Simulation summary

Compound & Space group & Theory & Rubidium 4p occupation number per atom & Rb 4p-band center vs. VBM (occupied states) [eV] & Fluorine 2p occupation number per atom & F 2p-band center vs. VBM (occupied states) [eV] \\
\hline
F$_{4}$Fr$_{3}$Rb & Cmmm & r²SCAN & 6.0 & -8.12 & 5.8 & -0.66 \\